Calculated properties

HfTiNi2Ge2 (R3m, rhombohedral)
functional: DFT (PBEsol)
conventional cell volume (hexagonal axes): 277.4 Å³
number of formula units Z: 3
volume per atom: 15.41 Å³

cubic Laves phase HfV2
functional: PBE0
conventional cell volume: 418.6 Å³
number of formula units Z: 8

Fe2ZnSn4 (R-3m, rhombohedral)
functional: PET-OMat-S (machine-learned potential)
remark: not the ground state
conventional cell volume (hexagonal axes, Z = 3): 431.6 Å³

ordered ScP0.5Sb0.5 (C2/m, monoclinic)
functional: r2SCAN meta-GGA
conventional cell volume: 174.9 Å³
number of atoms in the cell: 8